When WS2 (3R, R3m) at ambient pressure is measured, the smallest direct gap is 2.06 eV (77 K, A exciton transition energy, exciton binding not added).
Q: What does HSE06+D3(BJ) give for 3R-WS2 (1.5 GPa)?
A: The calculated min. direct gap is 2.417 eV.

Q: What does r2SCAN+rVV10 give for K2MgU2Te6 (space group C2/m, no. 12)?
A: The on-site magnetic moment m_U is 2.22 μ_B.